Calculated properties

ensemble Monte Carlo (on r²SCAN's valleys corrected by HSE06) gives As2 Be5 Mg1 Se3 in Imm2, #44 (bands: hse06, direction: fastest, kelvin: 300, field: 100, length: 50) a maximum of the electron velocity–field curve of 1.77 10⁷ cm/s, an electric field to reach 90% of the maximum electron drift velocity of 96 kV/cm, a drop in electron drift velocity from its peak to its value at twice the peak field of 20 %, a drift velocity of electrons in an electric field of 100 kV/cm of 1.62 10⁷ cm/s, an electron ⟨E⟩ at 100 kV/cm of 0.099 eV and a mean electron velocity over the first 50 nm of travel (E = 100 kV/cm) of 1.55 10⁷ cm/s.